[DFT-r2SCAN] CoZn2As [P42/mnm]: unit cell volume (16 atoms) = 248.0 Å³, volume per atom = 15.50 Å³
[HSEsol] Mo6 Nb8 O7 [P4/mmm, No. 123]: cell volume (21 atoms) = 274.3 Å³
[DFT-r2SCAN] AlB2-type BaGa2: volume of the conventional unit cell (3 atoms) = 86.57 Å³
[PET-OMat-S (machine-learned potential)] C2 Si1 Ta1 [P3m1, No. 156]: volume of the unit cell = 98.97 Å³, number of atoms in the cell = 8
[WC] Cl6 Cu1 Na2 Sn1 [R3, No. 146]: unit cell volume (hexagonal axes, Z = 3) = 709.2 Å³, volume per atom = 23.64 Å³
[r2SCAN+rVV10] As5 La3 Mo1 [P2_1/c, No. 14]: conventional cell volume = 1837 Å³, number of atoms in the cell = 72, volume per atom = 25.51 Å³
[DFT-r2SCAN] Nb4 S8 Y1 [P6_3/mmc, No. 194]: unit-cell volume (Z = 2) = 537.9 Å³
[DFT-PBEsol] Mn2As [P4/nmm]: unit cell volume = 78.34 Å³, number of atoms in the cell = 6